First-principles data

[r²SCAN+rVV10] CaLaAgTe2Se in Cmcm: average electron effective mass = 0.81 m_e
[r2SCAN meta-GGA] AgScS2 in R3m: average electron effective mass = 0.75 m_e
[DFT (PBEsol)] germanium(IV) selenide (GeSe2) in P41212, sheared by +4.5% between the [100] and [001] axes: average electron effective mass = 0.57 m_e
[r2SCAN meta-GGA] AlGe2Sb in I-42d: average electron effective mass = 0.15 m_e
[r²SCAN+rVV10] Sr3Sc2O5Br2 in I4/mmm: average electron effective mass = 0.84 m_e
[r2SCAN meta-GGA] Sn2GeN4 in Imma: average electron effective mass = 0.13 m_e
[r2SCAN meta-GGA] Ca2GdOsO6 in C2/m: average electron effective mass = 0.90 m_e
[r2SCAN meta-GGA] Ce2CdZnAs2O2 in P-4m2: average electron effective mass = 0.55 m_e